DFT-r2SCAN predicts that TaTiW₂ (Fm3̄m) has an E_f of 0.0 eV atom⁻¹.
DFT-r2SCAN predicts that Mg4Pd2CuAu (R-3m) has an E_f of -0.5 eV atom⁻¹.